Calculated properties

Task: estimate the r2SCAN result for interstitial H in Ir3Ge2 (space group Cmcm).
Answer: binding energy Eb of one inserted H atom -0.53 eV, effective volume of one added hydrogen atom 3.4 Å³ and H-induced change in net cell magnetic moment (one atom added) 0.00 Bohr magnetons

Q: What does r2SCAN give for interstitial H (H_i) in ZrTa2C3 (space group Fddd, #70)?
A: The binding energy Eb of one inserted H atom is -1.68 eV, the effective volume of one added hydrogen atom is 3.2 Å³ and the H-induced change in net cell magnetic moment (one atom added) is 0.00 Bohr magnetons.